According to r2SCAN+U+rVV10, V3(PO4)4 [C2/c, no. 15] has an opposite-spin valence band edge below the VBM of 0.85 eV and an opposite-spin conduction band edge above the CBM of 0.81 eV.
According to r2SCAN meta-GGA, SrGeO3 [P-1] has a mass density of 4.59 g cm⁻³, an E_hull (compound itself excluded from the hull) of -40 meV per atom and a cohesive energy per atom of 5.36 eV/atom. When SrGeO3 (P-1) is measured, the density is 4.47 g/cm³ (triclinic, direct density measurement).
At the r2SCAN meta-GGA level, V2Pd3 [I4/mmm, no. 139] shows a fractional change in magnetic moment per fractional change in volume of 2.61 and a bulk modulus of elasticity of 157 GPa.
At the r2SCAN+U+rVV10 level, K2TlCu2Cl6 [C2/m, no. 12] shows a calculated band gap of 0.00 eV.
According to r2SCAN meta-GGA, V3Al [P2_1/m, no. 11] has an average V Bader charge of 0.09 e and an average Al Bader charge of -0.27 e.
According to r2SCAN meta-GGA, Sc5Ni4Ge4Si2 [Immm, no. 71] has a density of states at the Fermi level of 0.32 per eV per atom.
At the r2SCAN meta-GGA level, Ta4Nb5Pt2 [C2/m, no. 12] shows a lightness in the CIE L*a*b* color space of 84, a color coordinate a* of -1, a color parameter b* of 5 and a C* value in CIELAB color space of 5.
According to DFT (PBEsol), the (0 0 1) Ba5P4 surface [Cmce, no. 64] (8.3 Å film) has a surface electron affinity (EA) of 1.32 eV.